We ran DFT (r2SCAN) on Cr3NRh [Pm-3m] and found that its conventional cell volume is 60.60 Å³, its number of atoms in the cell is 5 and its volume per atom is 12.12 Å³.
When BiS8Sb4 [F-43m] is calculated with r²SCAN+rVV10, the conventional cell volume is 1456 Å³ and the number of formula units Z is 4.
When Ge2Pd5Sr [Immm] is calculated with PET-OMat-S (machine-learned potential), the conventional cell volume (16 atoms) is 293.8 Å³.
We ran DFT (r2SCAN) on CrRh2Sn [I4/mmm] and found that its conventional cell volume (8 atoms) is 121.1 Å³.